DFT results

Within r²SCAN+rVV10 and r²SCAN, NaSnP (P63mc) is found to have an electron Frohlich coupling of 0.465, an electron polaron binding of 13 meV, an electron polaron mass of 0.33 m_e, a hole Frohlich coupling of 0.740, a hole polaron binding of 22 meV and a hole polaron mass of 0.65 m_e.
Within r²SCAN, VS (vanadium(II) sulfide) (P6<sub>3</sub>/mmc, No. 194) is found to have a compliances at 0 K (S11 + S12) of 6.83 1/TPa, a compliances at 0 K (S13) of -2.58 1/TPa and a compliances at 0 K (S33) of 7.33 1/TPa.